{"compound": "Li2NbOsO6", "space_group": "R-3", "method": "GGA-PBEsol", "unit cell volume (hexagonal axes, Z = 3) [Å³]": 310.9, "volume per atom [Å³]": 10.36}
{"compound": "hexagonal Ga4MgSr", "space_group": "P-6m2, no. 187", "method": "vdW-DF-cx", "unit cell volume [Å³]": 127.5, "number of atoms in the cell": 6, "volume per atom [Å³]": 21.25}
{"compound": "tetragonal Co2Sc3Sn", "space_group": "P-4m2, no. 115", "method": "r²SCAN", "unit cell volume [Å³]": 115.4, "number of formula units Z": 1}
{"compound": "orthorhombic BeOsSi", "space_group": "Fdd2, no. 43", "method": "r²SCAN", "unit cell volume [Å³]": 272.2, "number of atoms in the cell": 24}
{"compound": "orthorhombic Mn4SiSn3Y2", "space_group": "Amm2, no. 38", "method": "SevenNet-l3i5 (machine-learned potential)", "remark": "not the ground state", "unit cell volume (20 atoms) [Å³]": 379.5}
{"compound": "triclinic Ba2F34Mg11Sb2Tl2", "space_group": "P-1, no. 2", "method": "r²SCAN", "unit cell volume [Å³]": 679.3, "number of formula units Z": 1}
{"compound": "spinel Sc2Se4Zn", "method": "HSEsol", "unit cell volume (Z = 8) [Å³]": 1299}
{"compound": "CuMoO4-III", "method": "r²SCAN+U", "unit cell volume [Å³]": 133.9, "number of atoms in the cell": 12}